Simulation summary

formula & symmetry & case & method & remark & result \\
\hline
lithium niobium tungsten oxide LiNbWO$_{6}$ & #113 & (110) facet, top layer O, then 2 O & DFT (r2SCAN) & - & out-of-plane displacement of outer oxygen atoms (positive away from the slab centre) 0.11 Å \\
copper magnesium aluminum selenide CuMgAlSe$_{3}$ & #8 & - & DFT (r2SCAN) & doubtful & orientationally averaged effective hole mass (harmonic average) 0.924 m_e \\
Ho2ZnS4 & Pnma & - & hybrid DFT (HSE06) & 4f levels left out & calculated band gap 3.33 eV \\
Na4Be4AsP3 & I4mm & - & hybrid DFT (HSE06) & - & calculated minimum direct band gap 2.250 eV \\
bismuth indium telluride Bi$_{3}$InTe$_{6}$ & #160 & - & r2SCAN and r2SCAN+rVV10 & - & ε(0) 75.8 \\
Cs$_{2}$TeCl$_{6}$(100) covered by Pd$_{7}$Se$_{4}$(100) & - & - & r2SCAN+rVV10 & - & shortest nearest-neighbor distance across the interface 2.46 Å \\
Tl2AmP4O12 & I-4 & - & hybrid DFT (HSE06) & - & calculated band gap 1.29 eV \\
Ni2IrCu & Pmm2 & - & DFT (r2SCAN) & - & total magnetic moment per atom 0.36 Bohr magnetons per atom \\
MgCo8CdB8 & P21/m & - & DFT (r2SCAN) & - & largest local moment 0.76 Bohr magnetons; magnetisation μ$_{0M}$ 0.00 T; magnitude of the spin polarization at the Fermi level 0.00 %; energy change from FM to the most stable non-FM ordering -10 meV per magnetic atom \\
KGdTeSe & #160 & - & r2SCAN with spin–orbit coupling & - & Gd orbital magnetic moment (spin quantization axis along [2 1 $\bar{4}$]) 0.019 Bohr magnetons \\
Sc3Zr3RuTe2 & P-62m & - & DFT (r2SCAN) & - & unscreened Drude plasma energy 2.55 eV; unscreened plasma energy (minimum over polarisation directions) 1.35 eV; energy of the lowest plasmon mode 15.72 eV; −ε′/ε″ (633 nm) 0.13; solar energy absorption of an opaque layer 42 %; luminous transmittance of a 10 nm thick film 26 % \\
Ca-Pd-Cu-Ga compound CaPdCuGa & #160 & - & DFT-PBEsol & - & formation energy -0.48 eV per atom \\
Ba4Nb2O9 & P63/m & electrons & HSE06 with spin–orbit coupling & - & Seebeck coefficient α for a doping density of 1e+18/cm³ at 600 K -684 μV/K; Seebeck coefficient α for a doping density of 1e+19/cm³ at 600 K -486 μV/K; Seebeck coefficient α for a doping density of 1e+20/cm³ at 600 K -290 μV/K; Seebeck coefficient α for a doping density of 1e+21/cm³ at 600 K -110 μV/K \\
Tl2Nb3TeS6 & P-62m & - & DFT (r2SCAN) & - & shortest Nb–S bond length 2.48 Å; shortest Te–S bond length 2.97 Å; shortest Tl–S bond length 2.99 Å \\
Ca2Au4GaAl3 & P-4m2 & - & DFT (r2SCAN) & - & absorption cross section per unit volume of a small sphere in water from 400 to 700 nm 24 μm²/μm³; absorption cross section per unit volume of a small sphere in water from 700 to 1350 nm 3.9 μm²/μm³ \\
TiNbMo14 & Cmmm & +1.5% uniaxial strain along [001] & DFT-PBEsol & - & DOS within ~0.4 eV of E$_{F}$ 0.595 states/eV per atom; axial stress under uniaxial loading (tensile positive) 4.171 GPa \\
CsRb5BaBi4Zr4O18 & P2/m & - & DFT (r2SCAN) & - & average volume per atom 18.6 Å^3/atom \\
Hf-Ta-Fe compound HfTaFe & #107 & - & DFT (r2SCAN) & - & shortest Ta–Fe bond length 2.63 Å; shortest Hf–Fe bond length 2.78 Å \\
Hf-Zr-Ni compound HfZr$_{2}$Ni$_{2}$ & #127 & - & DFT (r2SCAN) & - & maximum ρλ over the transport axes 24.6 ×10⁻¹⁶ Ω m² \\
Bi1 K1 O12 P4 & P21/c, No. 14 & - & DFT (r2SCAN) & - & energy above the hull (EAH) 0.0 meV atom⁻¹; cohesive energy (E$_{coh}$) 5.08 eV per atom; mass density 3.80 g/cm^3; ΔH$_{f}$ (incl. SOC) -2.221 eV per atom \\
CsPbF$_{3}$(100) grown on Ca$_{4}$Sb$_{2}$O(001) & - & - & r2SCAN+rVV10 with HSE06 band edges & - & valence band lineup (CsPbF$_{3}$ measured from Ca$_{4}$Sb$_{2}$O) -2.68 eV \\
CaCo(SO$_{4}$)$_{2}$ & #12 & - & r2SCAN+U & - & ratio of bulk modulus to shear modulus 1.94; longitudinal acoustic velocity 5.80 km/s; transverse elastic wave velocity v$_{t}$ 3.21 km/s; average elastic wave velocity v$_{m}$ 3.57 km/s; Debye temperature 460 K; κ$_{ph}$,min 1.3 W/(m·K) \\
MoTeSe/W$_{0.25}$Mo$_{0.75}$Se$_{2}$ vdW heterojunction & - & - & r2SCAN+rVV10 with HSE06 band edges & this method failed a lab check: barrier for holes & valence band lineup (W0.25Mo0.75Se2 measured from MoTeSe) 0.223 eV \\
Nb-Au compound Nb$_{5}$Au & #65 & - & HSEsol & - & calculated band gap 0.00 eV \\
ZrTiSe4 & P2/m & - & r2SCAN+rVV10 & - & absorption cross section per unit volume of a small sphere in water from 400 to 700 nm 15 μm²/μm³; absorption cross section per unit volume of a small sphere in water from 700 to 1350 nm 3.4 μm²/μm³ \\
Hg(HF)$_{2}$(AsF$_{6}$)$_{2}$ & #2 & - & r2SCAN+rVV10 & without LO-TO splitting & highest phonon wavenumber at q = 0 (without LO–TO splitting) 3341 1/cm \\
amorphous 74.4SiO$_{2}$-11.1La$_{2}$O$_{3}$-14.4ZrO$_{2}$ (mol%) & - & - & r2SCAN+rVV10 & a learned potential made the glass; this method failed its lab check; its conductivities tend to be low & Allen–Feldman κ at 100 K 0.363 W/(m·K); Allen–Feldman κ at 150 K 0.486 W/(m·K); Allen–Feldman κ at 200 K 0.571 W/(m·K); Allen–Feldman κ at 250 K 0.633 W/(m·K); Allen–Feldman κ at 400 K 0.745 W/(m·K); Allen–Feldman κ at 500 K 0.786 W/(m·K) \\
Fe-Co-Mn compound FeCo$_{4}$Mn & #156 & - & TASK & - & DOS within ~0.2 eV of E$_{F}$ 0.986 states/eV per atom; spin polarization near E$_{F}$ -75.31 %; maximum local spin moment 3.673 Bohr magnetons \\
InAlTe3 & P21/c & (010) surface, 4.1 Å film & hybrid DFT (HSE06) & - & surface ionisation energy 5.81 eV \\
silver vanadium bromide AgVBr$_{6}$ & #148 & - & r2SCAN+rVV10 shifted to the HSE06 gap & - & calculated E$_{onset}$ − E$_{g}$ 0.05 eV; direct-transition absorption onset at α = 10 × 10⁴ cm⁻¹ 0.97 eV; direct absorption coefficient at 589 nm 47 per μm; ideal solar cell efficiency η (thickness L = 0.5 μm, direct absorption) 26.9 % \\
Y$_{3}$RhIr$_{2}$Zn$_{2}$Sn & #38 & - & DFT (r2SCAN) & - & electronic density of states N(E$_{F}$) with SO coupling 0.65 per eV per atom \\
Mg$_{3}$Te$_{4}$O$_{11}$ & #2 & - & r2SCAN shifted to the HSE06 gap & - & n(0) 1.99; optical dielectric constant 3.97; refractive index n (λ = 589 nm) 2.05; double refraction at long wavelengths 0.121; birefringence at 589 nm 0.142; Abbe coefficient 25 \\